Simulation summary

| Crystal | Symmetry | Method | Unit cell volume (Z = 4) [Å³] |
|---|---|---|---|
| Hf₅Sb₃ | I4/mcm, tetragonal | DFT (LDA) | 659.2 |